Calculated properties

According to r2SCAN, Pd<sub>2</sub>SrGe (P6<sub>3</sub>/mmc, No. 194) has an intraband plasma frequency of 6.06 eV, a root-mean-square Fermi velocity of 7.81 ×10⁵ m/s, a product of electrical resistivity ρ and carrier mean free path λ of 11.1 ×10⁻¹⁶ Ω m², a lowest Drude plasma frequency of 2.27 eV, a maximum plasma energy ħω_p of 7.25 eV and a ρ<sub>0λ</sub> along the best axis of 7.87 ×10⁻¹⁶ Ω m².
At the r2SCAN level, Mg16PdAl12 (R3m) shows an intraband plasma frequency of 3.91 eV, a root-mean-square Fermi velocity of 5.88 ×10⁵ m/s, a product of electrical resistivity ρ and carrier mean free path λ of 20.5 ×10⁻¹⁶ Ω m², a lowest Drude plasma frequency of 3.78 eV, a maximum plasma energy ħω_p of 3.97 eV and a ρ<sub>0λ</sub> along the best axis of 20.2 ×10⁻¹⁶ Ω m².